DFT results

hexagonal Sc3AgGa5 (P-62m, No. 189) by r2SCAN -> plasma energy 3.1 eV, root mean square Fermi speed 0.34 ×10⁶ m/s, states of both spins at Fermi level 0.57 per eV per atom, electron phonon coupling lambda 0.83, transport electron phonon coupling 0.74, phonon energy below which half of the transport coupling lies 15 meV